DFT results

Calculations on V5W4 (space group P-3m1) with AM05 yield a cell volume V (Z = 1) of 127.5 Å³.
Calculations on Bi<sub>3</sub>ThLa<sub>2</sub> (space group #71) with r2SCAN+rVV10 yield a cell volume V of 423.4 Å³ and a number of atoms in the cell of 12.
Calculations on V<sub>4</sub>Ni<sub>2</sub>O<sub>9</sub> (space group #9) with HSE yield a cell volume V of 591.0 Å³, a number of formula units Z of 4 and a volume per atom of 9.850 Å³.
Calculations on Cd2MgS3 (space group I4/mmm) with r²SCAN yield a cell volume V of 234.4 Å³, a number of formula units Z of 2 and a volume per atom of 19.54 Å³.
Calculations on NaKSb<sub>2</sub>F<sub>10</sub> (space group #1) with r2SCAN+rVV10 yield a cell volume V of 442.7 Å³ and a number of atoms in the cell of 28.
Calculations on W<sub>3</sub>SnSe<sub>5</sub>Te<sub>3</sub> (space group #156) with r2SCAN+rVV10 yield a cell volume V (12 atoms) of 293.8 Å³.
Calculations on Ti2BiAlO6 (space group R3) with SevenNet-0 (machine-learned potential) yield a cell volume V (hexagonal axes, Z = 3) of 340.1 Å³.
Calculations on SnNiCu<sub>2</sub>S<sub>5</sub> (space group #160) with r²SCAN yield a cell volume V (hexagonal axes, 27 atoms) of 502.2 Å³ and a volume per atom of 18.60 Å³.
Calculations on pyrochlore Sn<sub>2</sub>Lu<sub>2</sub>O<sub>7</sub> with GGA-PBE yield a cell volume V of 1150 Å³ and a number of atoms in the cell of 88.
With r²SCAN, we obtain for Zn<sub>2</sub>Pt<sub>2</sub>MgY (space group #164) a cell volume V of 107.4 Å³, a number of formula units Z of 1 and a volume per atom of 17.90 Å³.
With r²SCAN, we obtain for PbHf<sub>3</sub> (space group #221) a cell volume V (Z = 1) of 88.48 Å³ and a volume per atom of 22.12 Å³.
With r2SCAN+rVV10, we obtain for HgPdSr<sub>2</sub> (space group #11) a cell volume V (8 atoms) of 238.1 Å³.
Calculations on ZnTa<sub>2</sub>Br<sub>2</sub>Cl<sub>4</sub> (space group #12) with r2SCAN+D3(BJ) yield a cell volume V (Z = 2) of 389.1 Å³ and a volume per atom of 21.62 Å³.
Calculations on AuAg<sub>3</sub>Sr<sub>2</sub> (space group #8) with r²SCAN yield a cell volume V of 302.5 Å³, a number of formula units Z of 2 and a volume per atom of 25.21 Å³.
Calculations on Ca<sub>4</sub>NPTe (space group #63) with r2SCAN+rVV10 yield a cell volume V (Z = 4) of 668.6 Å³.
Calculations on PuB<sub>2</sub>C (space group #166) with r²SCAN yield a cell volume V (hexagonal axes, Z = 9) of 413.3 Å³ and a volume per atom of 11.48 Å³.
Calculations on Ba3GeS5 (space group Pnma) with LDA yield a cell volume V of 926.3 Å³, a number of formula units Z of 4 and a volume per atom of 25.73 Å³.
With PET-OMAD-S (machine-learned potential), we obtain for AgYO<sub>2</sub> (space group #194) a cell volume V of 129.1 Å³ and a number of atoms in the cell of 8.
Calculations on CuLuO<sub>3</sub> (space group #62) with r2SCAN+U yield a cell volume V (Z = 4) of 217.2 Å³ and a volume per atom of 10.86 Å³.
Calculations on Ti<sub>2</sub>BN (space group #63) with r²SCAN yield a cell volume V (16 atoms) of 161.4 Å³.
Calculations on AlAs with r²SCAN yield a cell volume V of 183.6 Å³ and a number of atoms in the cell of 8.
Calculations on InSc<sub>2</sub>N<sub>2</sub> (space group #129) with r²SCAN yield a cell volume V of 1152 Å³ and a number of formula units Z of 16.
Calculations on Sn<sub>2</sub>TiSr<sub>2</sub>BaO<sub>9</sub> (space group #156) with GGA-PBEsol yield a cell volume V (Z = 1) of 195.8 Å³.
Calculations on Zn<sub>2</sub>YBaGe<sub>2</sub> (space group #164) with MACE-MPA-0 (machine-learned potential) yield a cell volume V of 142.9 Å³ and a number of formula units Z of 1.